Simulation summary

WRu3 [P-6m2, #187], calculated at 300 K
functional: r2SCAN
median mean free path of heat-carrying phonons: 27 nm
median group speed of heat-conducting phonon modes: 2.1 km/s
median phonon lifetime (heat-carrying modes): 12 ps

BaMg2(AsO4)2 [R-3, #148], calculated at 300 K
functional: r2SCAN
median mean free path of heat-carrying phonons: 11 nm
median group speed of heat-conducting phonon modes: 2.6 km/s
median phonon lifetime (heat-carrying modes): 3.7 ps

Y3VO6 [Cmc2_1, #36], calculated at 300 K
functional: r²SCAN+U
median mean free path of heat-carrying phonons: 37 nm
median group speed of heat-conducting phonon modes: 3.3 km/s
median phonon lifetime (heat-carrying modes): 11 ps

Ba(BrO3)2 [C2/c, #15], calculated at 300 K
functional: r2SCAN
median mean free path of heat-carrying phonons: 12 nm
median group speed of heat-conducting phonon modes: 2.0 km/s
median phonon lifetime (heat-carrying modes): 5.7 ps

Gd3CuGeS7 [P63], at 300 K
functional: r2SCAN
median mean free path of heat-carrying phonons: 52 nm
median group speed of heat-conducting phonon modes: 2.4 km/s
median phonon lifetime (heat-carrying modes): 16 ps

Be2GeSiN4 [I-4, #82], calculated at 300 K
functional: r2SCAN
median mean free path of heat-carrying phonons: 240 nm
median group speed of heat-conducting phonon modes: 5.4 km/s
median phonon lifetime (heat-carrying modes): 42 ps

Mg2SiO4 [Fd-3m, #227], calculated at 600 K
functional: r2SCAN
median mean free path of heat-carrying phonons: 22 nm
median group speed of heat-conducting phonon modes: 5.8 km/s
median phonon lifetime (heat-carrying modes): 3.3 ps

AlRhF6 [R-3, #148], calculated at 300 K
functional: r2SCAN
median mean free path of heat-carrying phonons: 47 nm
median group speed of heat-conducting phonon modes: 3.9 km/s
median phonon lifetime (heat-carrying modes): 11 ps

Ba2TaMoN5 [Cmc2_1, #36], calculated at 600 K
functional: r2SCAN
median mean free path of heat-carrying phonons: 5.4 nm
median group speed of heat-conducting phonon modes: 2.1 km/s
median phonon lifetime (heat-carrying modes): 2.8 ps

HgBeTe2 [I-42d, #122], calculated at 300 K
functional: r²SCAN+rVV10
median mean free path of heat-carrying phonons: 110 nm
median group speed of heat-conducting phonon modes: 1.6 km/s
median phonon lifetime (heat-carrying modes): 50 ps

RuIrF6 [P312, #149], calculated at 300 K
functional: r2SCAN
median mean free path of heat-carrying phonons: 44 nm
median group speed of heat-conducting phonon modes: 2.5 km/s
median phonon lifetime (heat-carrying modes): 16 ps

La4O4S3 [Amm2, #38], calculated at 300 K
functional: r2SCAN
median mean free path of heat-carrying phonons: 39 nm
median group speed of heat-conducting phonon modes: 2.5 km/s
median phonon lifetime (heat-carrying modes): 15 ps

SrCrP2O7 [P21/c], at 600 K
functional: r²SCAN+U
median mean free path of heat-carrying phonons: 10 nm
median group speed of heat-conducting phonon modes: 2.9 km/s
median phonon lifetime (heat-carrying modes): 2.8 ps

SrZn2WN4 [I-42m, #121], calculated at 600 K
functional: r2SCAN
median mean free path of heat-carrying phonons: 17 nm
median group speed of heat-conducting phonon modes: 2.7 km/s
median phonon lifetime (heat-carrying modes): 5.7 ps

Na2S2O8 [P-1, #2], calculated at 300 K
functional: r2SCAN
median mean free path of heat-carrying phonons: 4.9 nm
median group speed of heat-conducting phonon modes: 2.6 km/s

KBPO4F [Cc, #9], calculated at 600 K
functional: r2SCAN
median mean free path of heat-carrying phonons: 1.4 nm
median group speed of heat-conducting phonon modes: 2.6 km/s
median phonon lifetime (heat-carrying modes): 0.60 ps

CuCo4InSe8 [F-43m, #216], calculated at 300 K
functional: r2SCAN
median mean free path of heat-carrying phonons: 88 nm
median group speed of heat-conducting phonon modes: 2.4 km/s
median phonon lifetime (heat-carrying modes): 33 ps

FePSe [P2_1/c, #14], calculated at 600 K
functional: r2SCAN
median mean free path of heat-carrying phonons: 38 nm
median group speed of heat-conducting phonon modes: 3.8 km/s
median phonon lifetime (heat-carrying modes): 9.3 ps

V2B3 [Cmcm, #63], calculated at 300 K
functional: r2SCAN
median mean free path of heat-carrying phonons: 360 nm
median group speed of heat-conducting phonon modes: 6.2 km/s
median phonon lifetime (heat-carrying modes): 59 ps

YWN3 [C2/c, #15], calculated at 600 K
functional: r2SCAN
median mean free path of heat-carrying phonons: 18 nm
median group speed of heat-conducting phonon modes: 2.6 km/s
median phonon lifetime (heat-carrying modes): 6.5 ps

NiSeS [P213], at 300 K
functional: r2SCAN
median mean free path of heat-carrying phonons: 41 nm
median group speed of heat-conducting phonon modes: 3.0 km/s
median phonon lifetime (heat-carrying modes): 12 ps

Nb2PS10 [P2_12_12, #18], calculated at 300 K
functional: r²SCAN+rVV10
median mean free path of heat-carrying phonons: 28 nm
median group speed of heat-conducting phonon modes: 1.6 km/s
median phonon lifetime (heat-carrying modes): 17 ps

FeGaF6 [R-3, #148], calculated at 300 K
functional: r²SCAN+U
median mean free path of heat-carrying phonons: 19 nm
median group speed of heat-conducting phonon modes: 3.2 km/s
median phonon lifetime (heat-carrying modes): 5.7 ps

Hg2SnSiP4 [I-4, #82], calculated at 600 K
functional: r2SCAN
median mean free path of heat-carrying phonons: 36 nm
median group speed of heat-conducting phonon modes: 1.8 km/s
median phonon lifetime (heat-carrying modes): 16 ps

ThOTe [P4/nmm, #129], calculated at 300 K
functional: r²SCAN+rVV10
median mean free path of heat-carrying phonons: 16 nm
median group speed of heat-conducting phonon modes: 2.1 km/s
median phonon lifetime (heat-carrying modes): 10 ps

sulfospurrite (Ca5Si2O8(SO4)), calculated at 300 K
functional: r2SCAN
median mean free path of heat-carrying phonons: 3.7 nm
median group speed of heat-conducting phonon modes: 2.3 km/s
median phonon lifetime (heat-carrying modes): 1.6 ps

Sr2ZnReO6 [I4/m, #87], calculated at 300 K
functional: r2SCAN
median mean free path of heat-carrying phonons: 2.3 nm
median group speed of heat-conducting phonon modes: 2.4 km/s
median phonon lifetime (heat-carrying modes): 1.5 ps

Zn4Se3S [P-43m], at 600 K
functional: r2SCAN
median mean free path of heat-carrying phonons: 97 nm
median group speed of heat-conducting phonon modes: 2.5 km/s
median phonon lifetime (heat-carrying modes): 39 ps

UP2S6 [P4_2/m, #84], calculated at 600 K
functional: r²SCAN+rVV10
median mean free path of heat-carrying phonons: 32 nm
median group speed of heat-conducting phonon modes: 2.0 km/s
median phonon lifetime (heat-carrying modes): 12 ps

CaLuO(BO3) [Pnma, #62], calculated at 300 K
functional: r2SCAN
median mean free path of heat-carrying phonons: 21 nm
median group speed of heat-conducting phonon modes: 2.6 km/s
median phonon lifetime (heat-carrying modes): 7.2 ps

FeTa2S6 [Cm, #8], calculated at 300 K
functional: r²SCAN+rVV10
median mean free path of heat-carrying phonons: 170 nm
median group speed of heat-conducting phonon modes: 2.9 km/s
median phonon lifetime (heat-carrying modes): 47 ps

GeSi2As3 [C2/m], at 600 K
functional: r²SCAN+rVV10
median mean free path of heat-carrying phonons: 57 nm
median group speed of heat-conducting phonon modes: 2.3 km/s
median phonon lifetime (heat-carrying modes): 20 ps